| Formula | Symmetry | Case | Theory | Remark | Total spin moment per cell [μB] | Largest local magnetic moment (spin contribution) [μB] |
|---|---|---|---|---|---|---|
| ordered Mg0.375Zn0.625O | Fmm2, #42 | Au on the Mg site (site 2 of 2), site fraction 1/6 | LDA+U | - | 0.990 | 0.433 |
| chalcopyrite AgAlSe2 | I-42d | Li substituting for Al, 1 in 8 | optPBE-vdW | doubtful: the moment doesn't fit the electron count, so bands are partly filled on this k-mesh | 1.49 | 0.100 |
| ordered HgS0.125Te0.875 | Fmm2, #42 | vanadium on the Hg site (site 2 of 4), site fraction 1/16 | r2SCAN | doubtful: the moment doesn't fit the electron count, so bands are partly filled on this k-mesh | 2.833 | 2.528 |
| Ga3AlSe2S2 | P3m1, #156 | neutral Al vacancy, simulation box of 32 atoms | rVV10 | doubtful: the moment doesn't fit the electron count, so bands are partly filled on this k-mesh | 0.558 | 0.046 |
| NbCoGe | F-43m | neutral Ge vacancy, 48-atom cell | r2SCAN+rVV10 | - | 2 | 0.128 |
| ordered In0.2Ga0.8N | Cm, #8 | Mn on the Ga site (site 3 of 4), site fraction 1/12 | LDA | - | 4 | 3.324 |
| Cd2OS | P3m1, #156 | neutral Cd vacancy (next to 3 O and 1 S), simulation box of 36 atoms | AM05 | doubtful | 0.486 | 0.081 |
| K2MoO3S | P-1, #2 | F on the S site, site fraction 1/4 | AM05 | - | 1 | 0.681 |
| WMoSe2Te2 | P-3m1 | Nb substituting for W, 1 in 6 | r2SCAN | doubtful | 0.206 | 0.047 |
| In4GaAl3P8 | Pm | Ge substituting for Al (site 3 of 3), 1 in 6 | PBEsol | doubtful: the moment doesn't fit the electron count, so bands are partly filled on this k-mesh | 0.666 | 0.105 |
| MoSn2O6 | P42/mnm, #136 | S on the O site (site 1 of 2), site fraction 1/24 | r2SCAN+D3(BJ) | - | 8 | 1.301 |
| YCuW2O8 | P2/c, #13 | Ti on the Y site, site fraction 1/4 | PBEsol+U | - | 1.001 | 0.879 |
| BaSr2Mn2Si4O14 | C2, #5 | neutral Si vacancy (site 1 of 2), simulation box of 46 atoms | N12 | - | 12 | 3.079 |
| BeHg2Te3 | P3m1, #156 | Bi on the Te site (site 4 of 6), site fraction 1/24 | PBEsol | doubtful: the moment doesn't fit the electron count, so bands are partly filled on this k-mesh | 0.685 | 0.074 |
| α-cristobalite GeO2 | P41212 | Ni substituting for Ge, 1 in 8 | r2SCAN | - | 4 | 2.096 |
| Sb4SSeTe4 | - | neutral Sb vacancy (site 4 of 4) in a sheet, simulation box of 20 atoms | revTPSS | doubtful | 0.003 | 0.000 |